First-principles data

- Li<sub>8</sub>NbO<sub>6</sub> in P-1, No. 2: r2SCAN meta-GGA nearest neighbours (Li–O) 1.86 Å, nearest neighbours (Nb–O) 2.01 Å
- NiP2 in Pnnm: r2SCAN with the coupling to phonons Sommerfeld coefficient γ in r2SCAN 1.62 mJ/(mol K²)
- BaAgVTe<sub>3</sub>(010) in P2<sub>1</sub>/m, No. 11, 8.5 Å thick layer: HISS surface ionization energy 5.14 eV
- AgAlSe2 in P42/m: r2SCAN meta-GGA formation energy -0.67 eV/atom
- HfTi<sub>2</sub>Ru<sub>3</sub> in P4/mmm, No. 123: r2SCAN meta-GGA colour CIELAB (L*) 80, colour CIELAB (a*) 2, colour CIELAB (b*) -2, colour CIELAB (C*) 3
- Cr2AlC MAX phase in P63/mmc: r2SCAN meta-GGA elastic constant (C11) 347 GPa, elastic constant (C12) 64.7 GPa, elastic constant (C13) 82.8 GPa, elastic constant (C33) 347 GPa, elastic constant (C44) 130 GPa
- geikielite (MgTiO<sub>3</sub>), manganese-on-titanium substitution (MnTi), substituted fraction x = 1/14: TM net spin moment of the cell 3.003 μB, largest spin moment on one atom 2.685 μB
- SrFe<sub>2</sub>(PO<sub>4</sub>)<sub>2</sub> in P2<sub>1</sub>/c, No. 14: r2SCAN+U and HSE06 static dielectric constant 10.2
- TlPtIO<sub>6</sub> in P312, No. 149: r2SCAN meta-GGA mean Bader charge (Tl) 0.90 e, mean Bader charge (Pt) 1.66 e, mean Bader charge (I) 3.43 e, mean Bader charge (O) -1.00 e
- Bi3AsS6 in P21/m: r2SCAN+rVV10 formation energy -0.31 eV/atom
- ZnAlON in Pca2<sub>1</sub>, No. 29: r2SCAN meta-GGA static dielectric constant 8.4
- Pb<sub>3</sub>ZrTi<sub>2</sub>O<sub>9</sub> in Cm, No. 8: GW (G₀W₀@r2SCAN) theoretical least direct gap 4.47 eV, quasiparticle weight at valence top 0.77, quasiparticle weight at conduction bottom 0.75, theoretical band gap with spin-orbit coupling 3.80 eV, theoretical least direct gap with spin-orbit coupling 4.32 eV